crystal, space group, theory, result
monoclinic Fe2PoCl8, "C2/m, no. 12", r²SCAN+U+rVV10, energy above hull 120 meV/atom; density 3.38 g/cm³; formation energy with spin-orbit coupling -0.872 eV/atom
FrBi2F7, Cmmm, r²SCAN shifted to the HSE06 gap + spin-orbit coupling, onset of direct absorption at 1 per μm 3.95 eV; calculated onset above band gap 0.06 eV; onset of direct absorption at 10 per μm 4.00 eV; direct absorption at 589 nm 0.00 per μm; efficiency of an ideal solar cell 0.5 μm thick by direct absorption 0.0 %
ZrGe2, Cmcm, r2SCAN meta-GGA, highest mode slope 4.0 cm-1/GPa; highest mode Gruneisen parameter 1.82; least Gruneisen parameter of modes from 50 cm-1 1.3; bulk modulus 115 GPa
tetragonal Pt2BaS3, "P4_12_12, no. 92", r2SCAN meta-GGA, largest Pockels coefficient 0.46 pm/V; largest n3r 10.3 pm/V; largest n3r over the permittivity along the field 0.60 pm/V
triclinic C9H11NOS, "P-1, no. 2", r²SCAN+rVV10, field gradient Vzz (O) 16.7 ×10²¹ V/m²; field gradient's asymmetry (O) 0.40; quadrupole coupling size (O) 10.3 MHz; highest NQR line (O) 3.00 MHz; field gradient Vzz (N) -7.59 ×10²¹ V/m²; field gradient's asymmetry (N) 0.38
orthorhombic NpRb2F6, "Cmcm, no. 63", r2SCAN meta-GGA, volume 17.4 Å³ per atom
monoclinic CrKCsO4, "P2_1/m, no. 11", r2SCAN meta-GGA, energy above hull 15 meV/atom; cohesive energy 4.48 eV/atom; density 3.58 g/cm³
rhombohedral ordered Ba0.8Ca0.2S, "R-3m, no. 166", r²SCAN+rVV10 and r²SCAN, electron Frohlich coupling 1.99; electron polaron binding 69 meV; electron polaron mass 0.68 m_e; hole Frohlich coupling 2.80; hole polaron binding 98 meV